Crystal  Symmetry  Method  Remark  Result
ordered AlSb0.5P0.5  P-4m2, #115  HSE06 + spin-orbit coupling  -  Seebeck coefficient at zero doping and T = 600 K -192 uV/K; Seebeck coefficient at zero doping and T = 900 K -129 uV/K
Ge5Te4Se  I4/mmm  HSE06 + spin-orbit coupling  -  S_a (undoped, 300 K) 349 uV/K; S_a (undoped, 600 K) 220 uV/K; S_a (undoped, 900 K) 149 uV/K
CuAgGeSe3  Cc, #9  r2SCAN + spin-orbit coupling  The undoped crystal's own electrons and holes change the coefficient by 10 μV/K or more up to 10¹⁹ per cm³ at 300 K, up to 10²⁰ at 600 K and up to 10²⁰ at 900 K, and the second set's often at heavier doping and lower temperature too. Those values, of which some even have their sign reversed, hang on the gap, and on giving electrons and holes the same relaxation time. r2SCAN usually makes a gap too narrow. HSE06 gives these bands a gap of 0.41 eV  Seebeck coeff. (intrinsic, 3rd most conductive direction, 300 K) -137 uV/K; Seebeck coeff. (intrinsic, 3rd most conductive direction, 600 K) -88 uV/K; Seebeck coeff. (intrinsic, 3rd most conductive direction, 900 K) -64 uV/K
tetragonal cadmium diphosphide  -  r2SCAN + spin-orbit coupling  -  Seebeck coefficient at zero doping and T = 900 K -266 uV/K
Sn2Hg3Ag4Se9  P1, #1  HSE06 + spin-orbit coupling  -  Seebeck coefficient at zero doping and T = 600 K -628 uV/K; Seebeck coefficient at zero doping and T = 900 K -449 uV/K
In4CdSb4Se  R3m, #160  HSE06 + spin-orbit coupling  -  Seebeck coefficient at zero doping and T = 300 K -101 uV/K; Seebeck coefficient at zero doping and T = 600 K -84 uV/K; Seebeck coefficient at zero doping and T = 900 K -86 uV/K
NaHg2O2I  P6222  r2SCAN + spin-orbit coupling  -  S_a (undoped, 900 K) -459 uV/K; S_c (undoped, 900 K) -815 uV/K
MgZn3Te4  I-42m  r2SCAN + spin-orbit coupling  -  S_a (undoped, 900 K) -580 uV/K; S_c (undoped, 900 K) -506 uV/K
GaInTe3  Cc, #9  HSE06 + spin-orbit coupling  -  Seebeck coefficient at zero doping and T = 600 K -121 uV/K; Seebeck coefficient at zero doping and T = 900 K -156 uV/K
W2CuNdO8  P-1, #2  r2SCAN + spin-orbit coupling  The undoped crystal's own electrons and holes change the coefficient by 10 μV/K or more up to 10¹⁸ per cm³ at 900 K, and the second set's often at heavier doping and lower temperature too. Those values hang on the gap, and on giving electrons and holes the same relaxation time. r2SCAN usually makes a gap too narrow. In the DFT code and without spin-orbit coupling, HSE06 gives these bands a gap of 2.52 eV  Seebeck coefficient at zero doping and T = 900 K -552 uV/K
rock-salt lutetium bismuthide  Fm-3m, #225  r2SCAN + spin-orbit coupling  The undoped crystal's own electrons and holes change the coefficient by 10 μV/K or more up to 10²¹ per cm³ at 300 K, up to 10²¹ at 600 K and up to 10²¹ at 900 K, and the second set's often at heavier doping and lower temperature too. Those values, of which some even have their sign reversed, hang on the overlap, and on giving electrons and holes the same relaxation time. r2SCAN can close a real gap. HSE06 gives these bands no gap  Seebeck coefficient at zero doping and T = 300 K -6 uV/K; Seebeck coefficient at zero doping and T = 600 K -12 uV/K; Seebeck coefficient at zero doping and T = 900 K -18 uV/K
Pt4Zr2HfSb4  I-42m, #121  HSE06 + spin-orbit coupling  -  Seebeck coefficient at zero doping and T = 600 K -274 uV/K; Seebeck coefficient at zero doping and T = 900 K -152 uV/K
SbSBr  Pnma  r2SCAN + spin-orbit coupling  -  intrinsic Seebeck coefficient along the b axis at 900 K -860 uV/K; S_c (undoped, 900 K) -442 uV/K
Al2BaSi2  I4/mmm, #139  r2SCAN + spin-orbit coupling  The undoped crystal's own electrons and holes change the coefficient by 10 μV/K or more up to 10²¹ per cm³ at 300 K, up to 10²¹ at 600 K and up to 10²¹ at 900 K, and the second set's often at heavier doping and lower temperature too. Those values hang on the overlap, and on giving electrons and holes the same relaxation time. r2SCAN can close a real gap. HSE06 gives these bands no gap  S_a (undoped, 300 K) -2 uV/K; S_a (undoped, 600 K) -5 uV/K; S_a (undoped, 900 K) -7 uV/K; S_c (undoped, 300 K) 11 uV/K; S_c (undoped, 600 K) 20 uV/K; S_c (undoped, 900 K) 27 uV/K
BiInS  C2/m  r2SCAN + spin-orbit coupling  The undoped crystal's own electrons and holes change the coefficient by 10 μV/K or more up to 10¹⁹ per cm³ at 600 K and up to 10¹⁹ at 900 K, and the second set's often at heavier doping and lower temperature too. Those values hang on the gap, and on giving electrons and holes the same relaxation time. r2SCAN usually makes a gap too narrow. HSE06 gives these bands a gap of 0.41 eV  intrinsic Seebeck coefficient along the direction of highest electrical conductivity at 300 K 123 uV/K; intrinsic Seebeck coefficient along the direction of highest electrical conductivity at 600 K 111 uV/K; intrinsic Seebeck coefficient along the direction of highest electrical conductivity at 900 K 105 uV/K; S (undoped, second-best conducting axis, 300 K) -278 uV/K; S (undoped, second-best conducting axis, 600 K) -224 uV/K; S (undoped, second-best conducting axis, 900 K) -206 uV/K
BiAsSe3  P21/m  r2SCAN + spin-orbit coupling  The undoped crystal's own electrons and holes change the coefficient by 10 μV/K or more up to 10¹⁸ per cm³ at 300 K, up to 10¹⁹ at 600 K and up to 10²⁰ at 900 K, and the second set's often at heavier doping and lower temperature too. Those values hang on the gap, and on giving electrons and holes the same relaxation time. r2SCAN usually makes a gap too narrow. HSE06 gives these bands a gap of 0.30 eV  Seebeck coefficient at zero doping and T = 300 K 31 uV/K; Seebeck coefficient at zero doping and T = 600 K 41 uV/K